- Li7O2I3 (space group I4/mmm, tetragonal): MACE-MPA-0 (machine-learned potential) volume of the unit cell (24 atoms) 454.7 Å³
- NiNbSi (space group Imma, orthorhombic): SevenNet-0 (machine-learned potential) volume of the unit cell (12 atoms) 159.3 Å³
- AlZrPt2 (space group Pnma, orthorhombic): DFT (r2SCAN) volume of the unit cell 268.6 Å³, number of atoms in the cell 16
- Au3MgGe (space group P-1, triclinic): DFT (r2SCAN) volume of the unit cell (Z = 2) 178.0 Å³
- Zr2ZnPbO6 (space group P4/mmm, tetragonal): DFT (PBEsol) volume of the unit cell 138.6 Å³, number of atoms in the cell 10
- VSe2H (space group R3m, rhombohedral): r2SCAN+D3(BJ) volume of the unit cell (hexagonal axes) 178.8 Å³, number of atoms in the cell 12
- Ru2MgSi (space group Cmcm, orthorhombic): DFT (r2SCAN) volume of the unit cell (16 atoms) 226.7 Å³, volume per atom 14.17 Å³
- IrOsLa2I (space group P-6m2, hexagonal): r2SCAN+rVV10 volume of the unit cell (5 atoms) 143.8 Å³
- A15 trichromium silicide: BLYP volume of the unit cell (Z = 2) 94.80 Å³, volume per atom 11.85 Å³
- C18H17BrOTi (space group P-1, triclinic): r2SCAN+rVV10 volume of the unit cell (Z = 2) 741.8 Å³, volume per atom 9.760 Å³
- Pd2NbTa (space group P4/mmm, tetragonal): DFT (PBEsol) volume of the unit cell 63.03 Å³, number of atoms in the cell 4
- W2Si3C5 (space group P3m1, trigonal): hybrid DFT (HSE06) volume of the unit cell (Z = 1) 112.8 Å³, volume per atom 11.28 Å³
- HgCd2BeTe4 (space group Pmm2, orthorhombic): DFT (LDA) volume of the unit cell (Z = 1) 240.0 Å³
- Sc2RaSe4 (space group Pnma, orthorhombic): r2SCAN+rVV10 volume of the unit cell 737.5 Å³, number of atoms in the cell 28
- LiGeSbTe3 (space group P21/m, monoclinic): hybrid DFT (HSE06) volume of the unit cell (12 atoms) 332.8 Å³
- MnAg2CO2F6 (space group C2/m, monoclinic): DFT (r2SCAN) volume of the unit cell (Z = 2) 316.1 Å³
- Ag2PtPdK10O4 (space group I4/mmm, tetragonal): SevenNet-0 (machine-learned potential) volume of the unit cell 1080 Å³, number of atoms in the cell 36
- rock salt indium monoselenide (space group Fm-3m, cubic): r2SCAN+SOC volume of the unit cell 201.5 Å³, number of atoms in the cell 8
- Au5Pd5Sc2 (space group C2/m, monoclinic): DFT (r2SCAN) volume of the unit cell 396.7 Å³, number of formula units Z 2, volume per atom 16.53 Å³
- MgZnS2 (space group I-42d): PET-OMAD-S+D3(BJ) (machine-learned potential) volume of the unit cell (16 atoms) 324.0 Å³
- Pt4O4SeS3 (space group P3m1, trigonal): rVV10 volume of the unit cell (12 atoms) 181.1 Å³, volume per atom 15.09 Å³
- In2Cu2AuPdZr2 (space group P-4m2, tetragonal): OFR2 volume of the unit cell (8 atoms) 137.8 Å³
- VB4 (space group C2/m, monoclinic): hybrid DFT (HSE06) volume of the unit cell 77.10 Å³, number of formula units Z 2
- Zn4Si3GeN8 (space group P1, triclinic): PET-MAD-S 1.6 (machine-learned potential) volume of the unit cell 177.4 Å³, number of formula units Z 1
- SnSi2CGe2 (space group P3m1, trigonal): DFT (PBEsol) (remark: doubtful: the cell's symmetry or starting geometry may have kept it from a lower structure) volume of the unit cell 115.6 Å³, number of atoms in the cell 6
- Sn2BaS5 (space group Pccn, orthorhombic): vdW-DF3-opt2 volume of the unit cell (Z = 4) 805.1 Å³
- orthorhombic dicalcium germanide: DFT (r2SCAN) volume of the unit cell (12 atoms) 334.4 Å³
- Al2Ga2PN3 (space group Pmm2, orthorhombic): MACE-MPA-0 (machine-learned potential) volume of the unit cell 105.0 Å³, number of formula units Z 1
- Ga3Sc5N8 (space group Immm, orthorhombic): DFT (PBEsol) volume of the unit cell 339.4 Å³, number of formula units Z 2, volume per atom 10.61 Å³
- famatinite-type Cu3SbSe4: r2SCAN+D3 volume of the unit cell (16 atoms) 355.4 Å³
- Ca3BaLiB3N6 (space group R-3m, rhombohedral): hybrid DFT (HSE06) volume of the unit cell (hexagonal axes) 569.7 Å³, number of formula units Z 3
- MnFeCoGe (space group F-43m): DFT (r2SCAN) volume of the unit cell (Z = 4) 182.4 Å³